| Formula | Symmetry | System | Functional | Result | experiment |
|---|---|---|---|---|---|
| tetragonal SrGa2Te4 | #97 | element: Sr | PET-MAD, harmonic (on a structure that the potential relaxed and DFT didn't) | frequency of the softest zone-centre optic mode with a machine-learning interatomic potential (negative when imaginary) 45 1/cm; ML-potential frequency of the top Gamma-point phonon excluding the LO shift 233 1/cm; phonon ω_min over cell-doubling q (ML potential, < 0 if imaginary) 33 1/cm; most negative phonon frequency (MLIP, 0 if no imaginary modes) 0 1/cm; MLIP maximum phonon frequency 237 1/cm; first moment of the normalised phonon DOS from a machine-learned potential 113 1/cm | - |
| monoclinic Tl4WO5 | #4 | - | r2SCAN with spin-orbit coupling | r2SCAN spin splitting at the valence band maximum 69 meV; Rashba parameter at the VBM (r2SCAN) 0.31 eV Å; single-axis spin fraction at the valence band edge in r²SCAN 97 %; overall single-axis fraction of the VBM spin texture (r2SCAN) 97 %; CB-edge spin splitting Δc from r2SCAN 42 meV | - |
| TaTiC2 | P4/mmm | 1 + 1 superlattice | r2SCAN | basal-plane resistivity due to electron-phonon scattering at 300 K 15.92 μΩ cm; phonon-limited resistivity along the c axis at 300 K 14.26 μΩ cm; λe-ph 0.530; electronic mean free path ℓ at 300 K 6.423 nm | - |
| orthorhombic BeO (beryllium oxide) | #61 | - | r2SCAN | D_calc 2.92 g cm⁻³; decomposition energy (negative if stable) 23 meV per atom; crystal binding energy relative to isolated atoms 6.27 eV per atom | BeO (P63mc): density 3 g/cm³ (fiber), cohesive energy 281 kcal/mol |